DFT results

In1 Se1 in I4/mmm, no. 139, (211)-oriented surface
functional: DFT-r2SCAN
surface IP: 5.15 eV

Cu1 La1 O8 W2 in P-1, no. 2
functional: DFT-r2SCAN
elastic stiffness C24: 2.7 GPa
elastic stiffness C25: 7.9 GPa
elastic stiffness C26: -34.8 GPa
elastic stiffness C34: 6.8 GPa
elastic stiffness C35: -13.8 GPa
elastic stiffness C36: -17.6 GPa

Ge4 Ir2 Sr3 in C2/m, no. 12
functional: DFT-r2SCAN
D(EF) with spin-orbit interaction: 0.51 per eV per atom

Ca2 P2 S6 in P21/c, no. 14
functional: DFT-r2SCAN
bulk modulus B: 37 GPa

In1 Y3 in P63/mmc, no. 194
functional: DFT-r2SCAN
worst-axis resistivity scaling figure of merit ρ0 × λ: 30.2 ×10⁻¹⁶ Ω m²
current spin polarization: 40 %

CaNiAlSi2 in I-4m2
functional: DFT-PBEsol
lowest optical phonon frequency at Γ (imaginary shown as negative): 115.9 cm⁻¹

HfTi2Al in P4/mmm
functional: DFT-r2SCAN
computed band gap Eg: 0.00 eV

Ir12 Ni1 Ru3 in P4/mmm, no. 123
functional: DFT-r2SCAN
D(EF) with spin-orbit interaction: 0.83 per eV per atom
cohesive energy including spin-orbit coupling: 6.25 eV per atom